Computed values

cubic Ga<sub>3</sub>BN<sub>4</sub> in P-43m by HSE06 -> unit-cell volume (Z = 1) 78.01 Å³